First-principles data

Crystal; Symmetry; Method; Result
Sc2PdB3C3Bi; R3; DFT-r2SCAN; "cell volume (hexagonal axes, 30 atoms) 419.7 Å³; volume per atom 13.99 Å³"
HOY; P4/nmm, no. 129; DFT-r2SCAN; "unit cell volume 300.0 Å³; number of formula units Z 8"
BS3Si; Cmc2_1, no. 36; HSE06+D3; "cell volume 616.8 Å³; number of atoms in the cell 40; volume per atom 15.42 Å³"
AgAl8; I4/mmm, no. 139; PET-OMAD-S (machine-learned potential); conventional cell volume (18 atoms) 292.9 Å³
AlGaLa6Tl4; C2/m, no. 12; r²SCAN+SOC; unit cell volume (24 atoms) 719.6 Å³
Y4GaSnO; Cmcm; DFT-r2SCAN; unit cell volume (Z = 4) 675.9 Å³
rocksalt InN; Fm-3m, no. 225; RPBE; volume of the conventional unit cell (8 atoms) 105.9 Å³
S5Se3W4; P1, no. 1; PBE+D3(BJ); "volume of the conventional unit cell 220.3 Å³; number of formula units Z 1"